Within Meep, on r2SCAN with the gap of HSE06, Tl2Nb2O7 (Ima2) is found to have a wire grid polarizer contrast ratio at 248 nm of 41.2 dB and a WGP transmittance at 248 nm of 37 %.
Within Meep, on r2SCAN, Sr3ZnO (Pm-3m) is found to have a wire grid polarizer contrast ratio at 248 nm of 10.9 dB and a WGP transmittance at 248 nm of 37 %.
Within Meep, on r2SCAN, Ni7Zn6Ge2 (Fd-3m) is found to have a wire grid polarizer contrast ratio at 248 nm of 28.7 dB and a WGP transmittance at 248 nm of 46 %.
Y2Fe2Si2C (C2/m) (gap: HSE06, wavelength: 248, period: 100, width: 30, height: 150) was studied in Meep, on PBEsol, where its wire grid polarizer contrast ratio at 248 nm equals 32.4 dB and its WGP transmittance at 248 nm equals 44 %.
Ti2CuIn (P4/mmm) was studied in Meep, on r2SCAN, where its wire grid polarizer contrast ratio at 248 nm equals 34.8 dB and its WGP transmittance at 248 nm equals 46 %.